Calculated properties

RbNa₂P [Pmmn]
functional: BSE on r2SCAN
X-ray linear dichroism (XLD) at the phosphorus K edge: 0.22 Mb
BSE core-exciton binding energy of the first P K-edge peak: -1.2 eV